We ran DFT-PBEsol on a Cu_Co center in Co4B6O13 [No. 217] (1 in 8) (remark: not the ground state) and found that its substitution energy is 0.1 eV.
We ran SCAN+rVV10 on Ga substituting for Fe in Hf3FeN [Cmcm] (1 in 6) (remark: doubtful: it includes the strain energy of another functional's geometry) and found that its substitution energy is -0.7 eV.
When a Li_Cu center in L12 ZnCu3 (1 in 24) is calculated with BEEF-vdW (remark: doubtful: it includes the strain energy of another functional's geometry), the substitution energy is -0.3 eV.
When Bi substituting for Cd in Cu2CdGeS3Se [Cm] (1 in 4) is calculated with DFT (LDA) (remark: doubtful: it includes the strain energy of another functional's geometry), the substitution energy is 2.0 eV.
When a La_Ta center in GaTa2C MAX phase (1 in 16) is calculated with hybrid DFT (HSE06), the substitution energy is 2.7 eV.
We ran MS1 on a Ru_W center in hexagonal WN [No. 187] (1 in 18) (remark: doubtful: it includes the strain energy of another functional's geometry) and found that its substitution energy is -0.2 eV.
We ran hybrid DFT (HSE06) on a Bi_Hg center in Zn3HgTe4 [No. 31] (1 in 4) and found that its substitution energy is 1.9 eV.
When a Si_As center in As2Te3 [No. 2] (1 in 18) is calculated with rVV10, the substitution energy is 0.4 eV.
When a Pt_Si center in SiC2N4 [No. 224] (1 in 8) is calculated with DFT-PBEsol (remark: doubtful: the cell isn't fully relaxed), the substitution energy is 9.1 eV.
We ran rVV10 on a Sb_W center (site 2 of 2) in VMoW2Se8 [No. 25] (1 in 4) and found that its substitution energy is 3.9 eV.
We ran DFT (r2SCAN) on a S_O center (site 1 of 3) in CaSeO4 [No. 64] (1 in 16) and found that its substitution energy is 2.8 eV.
When a Se_Zn center in spinel Ga2ZnO4 [No. 227] (1 in 4) is calculated with DFT (r2SCAN), the substitution energy is 5.6 eV.
We ran DFT-PBEsol on a Sn_Ti center in TiRb2F5 [No. 123] (1 in 4) and found that its substitution energy is 3.6 eV.
We ran hybrid DFT (HSE06) on Cu substituting for Ru in Nb4VRu [P4/mmm] (1 in 4) and found that its substitution energy is 2.2 eV.
We ran r²SCAN+rVV10 on Ag substituting for Cd (site 1 of 2) in Mg2BeCdS4 [R3m] (1 in 6) (remark: doubtful: it includes the strain energy of another functional's geometry) and found that its substitution energy is 2.1 eV.
When a Ta_Nb center (site 1 of 2) in Nb3CN2 [No. 155] (1 in 24) is calculated with PET-OMat-S (machine-learned potential), the substitution energy is -0.2 eV.
When a Cd_Nb center (site 2 of 2) in distorted 1T-NbTe2 (1 in 9) is calculated with DFT (r2SCAN), the substitution energy is 2.0 eV.
When Fe substituting for Ir in Nb2Ir2GaBi [Fdd2] (1 in 8) is calculated with hybrid DFT (HSE06) (remark: doubtful: it includes the strain energy of another functional's geometry), the substitution energy is 2.6 eV.
We ran DFT (r2SCAN) on a B_S center in a sheet of CoTeS (1 in 12) and found that its substitution energy is 2.5 eV.